DFT results

When Au3CuLa4 (Pmm2) is calculated with r2SCAN, the optical dielectric constant (real part, 633 nm) is -9.6 and the Im(ε) at 633 nm is 13.
When GaHf5 (Cmmm) is calculated with r2SCAN, the optical dielectric constant (real part, 633 nm) is -5.5 and the Im(ε) at 633 nm is 21.
When Ag2Mg8Ru (Immm) is calculated with r2SCAN, the optical dielectric constant (real part, 633 nm) is -6.0 and the Im(ε) at 633 nm is 25.
We ran r2SCAN on IrNi2Sr2 (C2/c) and found that its optical dielectric constant (real part, 633 nm) is 0.09 and its Im(ε) at 633 nm is 14.
When Au11GaLa (C2/m) is calculated with r2SCAN, the optical dielectric constant (real part, 633 nm) is -9.9 and the Im(ε) at 633 nm is 15.
We ran r2SCAN on GaPt2Sn (Pnma) and found that its optical dielectric constant (real part, 633 nm) is -6.0 and its Im(ε) at 633 nm is 14.
When Hf2Pd2Sn (P4/mbm) is calculated with r2SCAN, the optical dielectric constant (real part, 633 nm) is 6.8 and the Im(ε) at 633 nm is 21.
We ran r2SCAN on Co2MoSi (P4/mmm) and found that its optical dielectric constant (real part, 633 nm) is 14 and its Im(ε) at 633 nm is 24.
We ran r2SCAN on BCCoHf (P4/nmm) and found that its optical dielectric constant (real part, 633 nm) is -1.0 and its Im(ε) at 633 nm is 22.
We ran r2SCAN on PdPtSi2 (P2_1/m) and found that its optical dielectric constant (real part, 633 nm) is 6.0 and its Im(ε) at 633 nm is 15.
We ran r2SCAN on Ag2Sc2Zn15 (R-3m) and found that its optical dielectric constant (real part, 633 nm) is -0.68 and its Im(ε) at 633 nm is 20.
We ran r2SCAN on GaMg4 (Imma) and found that its optical dielectric constant (real part, 633 nm) is -35 and its Im(ε) at 633 nm is 23.